| formula | space group | method | remark | net magnetic moment [μB per formula unit] |
|---|---|---|---|---|
| Ni$_2$Ga$_2$Ge | P3m1 | r2SCAN | - | 0.00 |
| HgGa$_2$S$_4$ | Fd$\bar{3}$m | r2SCAN | - | 0.00 |
| triclinic CuWO$_4$ | - | rVV10 | in its own antiferromagnetic order | 0.00 |
| CoCrO4 | Pnma | PBEsol | other calculations of this phase find no net moment | 0.78 |
| ScAu$_2$In | Fm$\bar{3}$m | r2SCAN | - | 0.00 |
| ScNbGe | P4/nmm | r2SCAN | the magnetic order is undecided | 0.59 |
| orthoferrite YbFeO3 | Pnma | LDA | - | 2.01 |
| NbFeNiAs | P4$_2$/mmc | r2SCAN+rVV10 | - | 0.00 |
| FeNi4Zn3 | P4/mmm | WC | other calculations of this phase find no net moment | 3.39 |
| SrSc2SiO6 | Pnma | r2SCAN | - | 0.00 |
| WReS$_3$Se | P3m1 | revTPSS | another spin order may be lower | 0.56 |
| Ti3SnC2 | R3m | r2SCAN | - | 0.00 |
| CsHf$_6$Zr$_3$N$_{12}$ | P31m | r2SCAN | - | 0.00 |
| CaAuGaO$_4$ | R3m | r2SCAN | - | 0.00 |
| CaB$_2$N$_2$H$_{10}$ | C2 | r2SCAN+rVV10 | - | 0.00 |
| Cs$_3$Fe$_2$W$_9$O$_{30}$ | P1 | r2SCAN+U | the magnetic order is undecided | 1.00 |